DFT results

* Ba1 Co2 O7 Si2 [C2/c]: r²SCAN+U isochoric heat capacity (50 K) 43 J/(mol K), isochoric heat capacity (100 K) 97 J/(mol K), isochoric heat capacity (200 K) 169 J/(mol K), isochoric heat capacity (298 K) 211 J/(mol K), isochoric heat capacity (600 K) 268 J/(mol K), isochoric heat capacity (1000 K) 287 J/(mol K)
* C4H7NO4 [P2_1]: r²SCAN+rVV10 isochoric heat capacity (50 K) 32 J/(mol K), isochoric heat capacity (100 K) 66 J/(mol K), isochoric heat capacity (200 K) 109 J/(mol K), isochoric heat capacity (298 K) 146 J/(mol K), isochoric heat capacity (600 K) 240 J/(mol K), isochoric heat capacity (1000 K) 307 J/(mol K)
* Mg2SiO4 [Cmc21]: r2SCAN isochoric heat capacity (50 K) 5.6 J/(mol K), isochoric heat capacity (100 K) 27.3 J/(mol K), isochoric heat capacity (200 K) 81.2 J/(mol K), isochoric heat capacity (298 K) 116.9 J/(mol K), isochoric heat capacity (600 K) 156.1 J/(mol K), isochoric heat capacity (1000 K) 167.3 J/(mol K) [experimental value: Mg2SiO4 (Pnma): heat capacity 118.5 J/(mol K) (298 K)]
* C1 N2 O2 Tm2 [P-3m1]: r2SCAN isochoric heat capacity (50 K) 21.0 J/(mol K), isochoric heat capacity (100 K) 56.7 J/(mol K), isochoric heat capacity (200 K) 102.2 J/(mol K), isochoric heat capacity (298 K) 125.3 J/(mol K), isochoric heat capacity (600 K) 153.3 J/(mol K), isochoric heat capacity (1000 K) 164.5 J/(mol K)
* rock-salt YSb [Fm-3m]: r²SCAN+rVV10 isochoric heat capacity (50 K) 19.8 J/(mol K), isochoric heat capacity (100 K) 37.6 J/(mol K), isochoric heat capacity (200 K) 46.4 J/(mol K), isochoric heat capacity (298 K) 48.2 J/(mol K), isochoric heat capacity (600 K) 49.4 J/(mol K), isochoric heat capacity (1000 K) 49.8 J/(mol K)
* Ca3 Mn1 O6 Zn1 [R-3c]: r²SCAN+U isochoric heat capacity (50 K) 24 J/(mol K), isochoric heat capacity (100 K) 88 J/(mol K), isochoric heat capacity (200 K) 177 J/(mol K), isochoric heat capacity (298 K) 219 J/(mol K), isochoric heat capacity (600 K) 258 J/(mol K), isochoric heat capacity (1000 K) 268 J/(mol K)
* Al3 Pt5 [Pbam]: r2SCAN isochoric heat capacity (50 K) 67.2 J/(mol K), isochoric heat capacity (100 K) 126.4 J/(mol K), isochoric heat capacity (200 K) 172.8 J/(mol K), isochoric heat capacity (298 K) 186.4 J/(mol K), isochoric heat capacity (600 K) 196.0 J/(mol K), isochoric heat capacity (1000 K) 198.4 J/(mol K)
* Ca4 Ge1 N4 [P2_1/c]: r2SCAN isochoric heat capacity (50 K) 22.5 J/(mol K), isochoric heat capacity (100 K) 75.6 J/(mol K), isochoric heat capacity (200 K) 147.6 J/(mol K), isochoric heat capacity (298 K) 180.9 J/(mol K), isochoric heat capacity (600 K) 211.5 J/(mol K), isochoric heat capacity (1000 K) 219.6 J/(mol K)
* skutterudite CeRu4P12: r2SCAN isochoric heat capacity (50 K) 39 J/(mol K), isochoric heat capacity (100 K) 139 J/(mol K), isochoric heat capacity (200 K) 294 J/(mol K), isochoric heat capacity (298 K) 355 J/(mol K), isochoric heat capacity (600 K) 405 J/(mol K), isochoric heat capacity (1000 K) 416 J/(mol K)
* Pd(SeO3)2 [P21/c]: r2SCAN isochoric heat capacity (50 K) 27.9 J/(mol K), isochoric heat capacity (100 K) 69.3 J/(mol K), isochoric heat capacity (200 K) 127.8 J/(mol K), isochoric heat capacity (298 K) 163.8 J/(mol K), isochoric heat capacity (600 K) 204.3 J/(mol K), isochoric heat capacity (1000 K) 216.9 J/(mol K)
* K1 Pr1 Se4 Si1 [P2_1]: r²SCAN+rVV10 isochoric heat capacity (50 K) 71.4 J/(mol K), isochoric heat capacity (100 K) 119.7 J/(mol K), isochoric heat capacity (200 K) 151.9 J/(mol K), isochoric heat capacity (298 K) 163.1 J/(mol K), isochoric heat capacity (600 K) 171.5 J/(mol K), isochoric heat capacity (1000 K) 173.6 J/(mol K)
* Li2 Mn1 S4 Sn1 [Pc]: r2SCAN isochoric heat capacity (50 K) 44.0 J/(mol K), isochoric heat capacity (100 K) 93.6 J/(mol K), isochoric heat capacity (200 K) 154.4 J/(mol K), isochoric heat capacity (298 K) 176.0 J/(mol K), isochoric heat capacity (600 K) 193.6 J/(mol K), isochoric heat capacity (1000 K) 197.6 J/(mol K)
* B1 Br2 O3 Rb1 Zn2 [R32]: r2SCAN isochoric heat capacity (50 K) 71.1 J/(mol K), isochoric heat capacity (100 K) 116.1 J/(mol K), isochoric heat capacity (200 K) 154.8 J/(mol K), isochoric heat capacity (298 K) 175.5 J/(mol K), isochoric heat capacity (600 K) 204.3 J/(mol K), isochoric heat capacity (1000 K) 216.0 J/(mol K)
* Ge1 N4 Sr4 [P2_1/c]: r2SCAN isochoric heat capacity (50 K) 45.9 J/(mol K), isochoric heat capacity (100 K) 103.5 J/(mol K), isochoric heat capacity (200 K) 163.8 J/(mol K), isochoric heat capacity (298 K) 190.8 J/(mol K), isochoric heat capacity (600 K) 214.2 J/(mol K), isochoric heat capacity (1000 K) 220.5 J/(mol K)
* Cu4 Ge2 Zr3 [P-62m]: r2SCAN isochoric heat capacity (50 K) 54.0 J/(mol K), isochoric heat capacity (100 K) 139.5 J/(mol K), isochoric heat capacity (200 K) 197.1 J/(mol K), isochoric heat capacity (298 K) 211.5 J/(mol K), isochoric heat capacity (600 K) 221.4 J/(mol K), isochoric heat capacity (1000 K) 223.2 J/(mol K)
* Ba2 F1 N2 [C2/c]: r2SCAN isochoric heat capacity (50 K) 36.5 J/(mol K), isochoric heat capacity (100 K) 68.0 J/(mol K), isochoric heat capacity (200 K) 95.5 J/(mol K), isochoric heat capacity (298 K) 106.0 J/(mol K), isochoric heat capacity (600 K) 117.5 J/(mol K), isochoric heat capacity (1000 K) 122.0 J/(mol K)
* Mn3O2F4 [P42/mnm]: r²SCAN+U isochoric heat capacity (50 K) 25.2 J/(mol K), isochoric heat capacity (100 K) 80.1 J/(mol K), isochoric heat capacity (200 K) 151.2 J/(mol K), isochoric heat capacity (298 K) 182.7 J/(mol K), isochoric heat capacity (600 K) 212.4 J/(mol K), isochoric heat capacity (1000 K) 219.6 J/(mol K)
* Cr1 Cu3 O6 [R-3]: r2SCAN isochoric heat capacity (50 K) 27 J/(mol K), isochoric heat capacity (100 K) 79 J/(mol K), isochoric heat capacity (200 K) 158 J/(mol K), isochoric heat capacity (298 K) 197 J/(mol K), isochoric heat capacity (600 K) 234 J/(mol K), isochoric heat capacity (1000 K) 244 J/(mol K)
* Cd1 Cs1 Te3 Y1 [Cmcm]: r²SCAN+rVV10 isochoric heat capacity (50 K) 86.4 J/(mol K), isochoric heat capacity (100 K) 126.6 J/(mol K), isochoric heat capacity (200 K) 142.8 J/(mol K), isochoric heat capacity (298 K) 146.4 J/(mol K), isochoric heat capacity (600 K) 148.8 J/(mol K), isochoric heat capacity (1000 K) 149.4 J/(mol K)
* As1 Se1 Si1 [Pnna]: r²SCAN+rVV10 isochoric heat capacity (50 K) 20.7 J/(mol K), isochoric heat capacity (100 K) 39.3 J/(mol K), isochoric heat capacity (200 K) 58.8 J/(mol K), isochoric heat capacity (298 K) 66.3 J/(mol K), isochoric heat capacity (600 K) 72.6 J/(mol K), isochoric heat capacity (1000 K) 74.1 J/(mol K)
* Cd1 Ga1 P1 S1 [R3m]: r2SCAN isochoric heat capacity (50 K) 26.8 J/(mol K), isochoric heat capacity (100 K) 52.0 J/(mol K), isochoric heat capacity (200 K) 80.4 J/(mol K), isochoric heat capacity (298 K) 90.0 J/(mol K), isochoric heat capacity (600 K) 97.2 J/(mol K), isochoric heat capacity (1000 K) 98.8 J/(mol K)
* Bi1 Nd1 O6 Sr2 [P2_1/c]: r2SCAN isochoric heat capacity (50 K) 49 J/(mol K), isochoric heat capacity (100 K) 110 J/(mol K), isochoric heat capacity (200 K) 180 J/(mol K), isochoric heat capacity (298 K) 210 J/(mol K), isochoric heat capacity (600 K) 238 J/(mol K), isochoric heat capacity (1000 K) 245 J/(mol K)
* Mg1 O10 V4 [Amm2]: r²SCAN+U isochoric heat capacity (50 K) 40 J/(mol K), isochoric heat capacity (100 K) 105 J/(mol K), isochoric heat capacity (200 K) 208 J/(mol K), isochoric heat capacity (298 K) 267 J/(mol K), isochoric heat capacity (600 K) 336 J/(mol K), isochoric heat capacity (1000 K) 358 J/(mol K)
* Au1 Cu1 S4 [P2/c]: r2SCAN isochoric heat capacity (50 K) 37.2 J/(mol K), isochoric heat capacity (100 K) 78.0 J/(mol K), isochoric heat capacity (200 K) 119.4 J/(mol K), isochoric heat capacity (298 K) 134.4 J/(mol K), isochoric heat capacity (600 K) 145.2 J/(mol K), isochoric heat capacity (1000 K) 148.2 J/(mol K)
* Os2 P2 Sr1 [I4/mmm]: r2SCAN isochoric heat capacity (50 K) 35.5 J/(mol K), isochoric heat capacity (100 K) 67.0 J/(mol K), isochoric heat capacity (200 K) 99.5 J/(mol K), isochoric heat capacity (298 K) 111.5 J/(mol K), isochoric heat capacity (600 K) 121.0 J/(mol K), isochoric heat capacity (1000 K) 123.5 J/(mol K)
* C3 Hf2 Ti1 [P-3m1]: r2SCAN isochoric heat capacity (50 K) 13.8 J/(mol K), isochoric heat capacity (100 K) 42.6 J/(mol K), isochoric heat capacity (200 K) 84.6 J/(mol K), isochoric heat capacity (298 K) 110.4 J/(mol K), isochoric heat capacity (600 K) 137.4 J/(mol K), isochoric heat capacity (1000 K) 145.2 J/(mol K)
* As1 Br1 Hg3 S4 [P6_3mc]: r2SCAN isochoric heat capacity (50 K) 99.9 J/(mol K), isochoric heat capacity (100 K) 149.4 J/(mol K), isochoric heat capacity (200 K) 195.3 J/(mol K), isochoric heat capacity (298 K) 209.7 J/(mol K), isochoric heat capacity (600 K) 220.5 J/(mol K), isochoric heat capacity (1000 K) 223.2 J/(mol K)
* Sr11In3Ga4 [Fm-3m]: r2SCAN isochoric heat capacity (50 K) 270 J/(mol K), isochoric heat capacity (100 K) 387 J/(mol K), isochoric heat capacity (200 K) 432 J/(mol K), isochoric heat capacity (298 K) 441 J/(mol K), isochoric heat capacity (600 K) 446 J/(mol K), isochoric heat capacity (1000 K) 448 J/(mol K)
* CuInSe2 [I-42m]: r²SCAN+rVV10 isochoric heat capacity (50 K) 42.8 J/(mol K), isochoric heat capacity (100 K) 71.2 J/(mol K), isochoric heat capacity (200 K) 90.0 J/(mol K), isochoric heat capacity (298 K) 95.2 J/(mol K), isochoric heat capacity (600 K) 98.4 J/(mol K), isochoric heat capacity (1000 K) 99.2 J/(mol K)
* Ba6 N6 O1 Re2 [R-3]: r2SCAN isochoric heat capacity (50 K) 134 J/(mol K), isochoric heat capacity (100 K) 232 J/(mol K), isochoric heat capacity (200 K) 300 J/(mol K), isochoric heat capacity (298 K) 327 J/(mol K), isochoric heat capacity (600 K) 358 J/(mol K), isochoric heat capacity (1000 K) 368 J/(mol K)
* B1 Ni1 O5 Rh1 [P-1]: r²SCAN+U isochoric heat capacity (50 K) 10.4 J/(mol K), isochoric heat capacity (100 K) 40.8 J/(mol K), isochoric heat capacity (200 K) 95.2 J/(mol K), isochoric heat capacity (298 K) 132.0 J/(mol K), isochoric heat capacity (600 K) 176.8 J/(mol K), isochoric heat capacity (1000 K) 190.4 J/(mol K)
* O5 Ta1 V1 [P2_1/c]: r2SCAN isochoric heat capacity (50 K) 23.8 J/(mol K), isochoric heat capacity (100 K) 59.5 J/(mol K), isochoric heat capacity (200 K) 105.7 J/(mol K), isochoric heat capacity (298 K) 129.5 J/(mol K), isochoric heat capacity (600 K) 158.2 J/(mol K), isochoric heat capacity (1000 K) 168.0 J/(mol K)